Q: What does r2SCAN give for AgLiO (I4/mmm, no. 139)?
A: The energy above hull (E_hull) is 0.0 meV/atom, the cohesive energy per atom is 3.55 eV atom⁻¹ and the density is 5.49 g/cm3.

Q: What does r2SCAN+U give for the (110) facet of inverse spinel Ga2NiO4 (Imma, no. 74) (terminated by half a plane of Ga, with NiGaO4 beneath)?
A: The magnetic moment within the atomic spheres of the uppermost Ni atoms is 1.63 μ_B.

Q: What does r2SCAN give for ordered Ge0.5Si0.5 (Pmma, no. 51)?
A: The energy above hull (E_hull) is 10 meV/atom, the cohesive energy per atom is 4.26 eV atom⁻¹ and the density is 3.91 g/cm3.

Task: estimate the r2SCAN result for LiO4PSr (P61, no. 169).
Answer: shortest P–O bond length 1.54 angstrom, shortest Li–O bond length 1.87 angstrom and shortest Sr–O bond length 2.54 angstrom